Simulation summary

Zn$_{3}$BeSe$_{4}$ (R3m) by r2SCAN meta-GGA → cell volume (hexagonal axes, Z = 3) 512.8 Å³, volume per atom 21.36 Å³
Bi2CuSn (Pm) by PET-MAD-S 1.6 (machine-learned potential) → cell volume 104.7 Å³, number of atoms in the cell 4
Al$_{2}$AgPt$_{2}$Ru (P$\bar{4}$m2) by PET-MAD-S 1.6 (machine-learned potential) → cell volume 106.4 Å³, number of formula units Z 1
Ti$_{2}$Lu$_{2}$O$_{7}$ (P2$_{1}$) by r2SCAN+U → cell volume 499.4 Å³, number of atoms in the cell 44
Ga$_{11}$Ca$_{3}$ (Immm) by r2SCAN+rVV10 → cell volume 541.8 Å³, number of atoms in the cell 28
Al$_{2}$Ni$_{2}$Sc (P4/nmm) by DFT (PBEsol) → cell volume (10 atoms) 148.4 Å³, volume per atom 14.84 Å³
Ru$_{2}$InYO$_{7}$ (Imma) by r2SCAN+rVV10 (remark: not the ground state) → cell volume 507.5 Å³, number of formula units Z 4
Al$_{5}$ZnIr$_{6}$ (P$\bar{3}$m1) by r2SCAN meta-GGA → cell volume (Z = 1) 160.8 Å³
CaB2O4 (Pbcn) by r2SCAN meta-GGA → cell volume (Z = 4) 307.2 Å³
InSbSe (Pm) by r2SCAN+rVV10 → cell volume 200.3 Å³, number of atoms in the cell 6
MgLiKS$_{2}$ (I$\bar{4}$m2) by r2SCAN meta-GGA → cell volume 222.4 Å³, number of formula units Z 2, volume per atom 22.24 Å³
InPd$_{2}$Sb (P$\bar{6}$m2) by r2SCAN meta-GGA → cell volume (Z = 1) 80.84 Å³